When La3TiAu2Bi3 (P63/mcm) is calculated with r²SCAN+rVV10, the unit-cell volume is 490.0 Å³ and the number of formula units Z is 2.
When ordered Al₀.₅Ga₀.₅P (No. 156) is calculated with GFN1-xTB (tight binding), the unit-cell volume (4 atoms) is 87.68 Å³.
When Li₄RhAg₃ (No. 166) is calculated with DFT-HSE06, the unit-cell volume (hexagonal axes) is 348.7 Å³ and the number of formula units Z is 3.
We ran DFT-r2SCAN on NbBe₁₂ (No. 139) and found that its unit-cell volume is 225.2 Å³ and its number of formula units Z is 2.
When LiRuSi2O6 (R3) is calculated with DFT-HSE06, the unit-cell volume (hexagonal axes, Z = 3) is 252.3 Å³.
When Sr2TiPbO6 (Fm-3m) is calculated with DFT-PBE, the unit-cell volume (40 atoms) is 554.4 Å³ and the volume per atom is 13.86 Å³.
We ran DFT-PBEsol on In₄BAs₃Sb₂ (No. 8) and found that its unit-cell volume (20 atoms) is 539.7 Å³.
We ran DFT-r2SCAN on LiAl5O8 (P4332) and found that its unit-cell volume (56 atoms) is 494.5 Å³.
We ran DFT-r2SCAN on AcAgS2 (P21/c) and found that its unit-cell volume is 392.3 Å³ and its number of atoms in the cell is 16.
When Y2WO6 (Cmce) is calculated with PET-MAD-S 1.6 (machine-learned potential), the unit-cell volume (36 atoms) is 463.6 Å³.
When VFeGa (No. 107) is calculated with DFT-r2SCAN, the unit-cell volume (6 atoms) is 73.47 Å³ and the volume per atom is 12.24 Å³.
When InGa₄AlN₆ (No. 143) is calculated with DFT-r2SCAN, the unit-cell volume (Z = 1) is 142.2 Å³.
When Ga₃AlN₄ (No. 6) is calculated with DFT-r2SCAN, the unit-cell volume is 89.28 Å³ and the number of formula units Z is 1.
We ran SevenNet-0 (machine-learned potential) on Zr₃N (No. 182) and found that its unit-cell volume (Z = 2) is 146.8 Å³.
We ran PBE+D3(BJ) on vanadium(IV) sulfide (VS₂) (No. 205) and found that its unit-cell volume is 194.9 Å³ and its number of atoms in the cell is 12.
When Ca₈CuNi₃ (No. 6) is calculated with DFT-PBEsol, the unit-cell volume is 336.1 Å³ and the number of atoms in the cell is 12.
When Fe2TlSe2 (I4/mmm) is calculated with revTPSS, the unit-cell volume (10 atoms) is 198.9 Å³ and the volume per atom is 19.89 Å³.
When BaAl2ZrO6 (R32) is calculated with DFT-PBE, the unit-cell volume (hexagonal axes, Z = 3) is 336.5 Å³.
We ran DFT-r2SCAN on NaAgS (No. 194) and found that its unit-cell volume (Z = 2) is 120.6 Å³.
We ran DFT-r2SCAN on Be₂Si₂As₃P (No. 6) and found that its unit-cell volume (8 atoms) is 148.0 Å³.
When HfZnBi (I4/mmm) is calculated with DFT-r2SCAN, the unit-cell volume is 268.7 Å³ and the number of formula units Z is 4.
We ran SevenNet-0+D3(BJ) (machine-learned potential) on Sr2Ca2SbBiO (I4mm) and found that its unit-cell volume (14 atoms) is 385.0 Å³ and its volume per atom is 27.50 Å³.
We ran DFT-r2SCAN on Ir₂Al (No. 62) and found that its unit-cell volume (12 atoms) is 166.2 Å³ and its volume per atom is 13.85 Å³.
We ran mBEEF on rhombohedral germanium monotelluride and found that its unit-cell volume (hexagonal axes, 6 atoms) is 160.5 Å³ and its volume per atom is 26.76 Å³.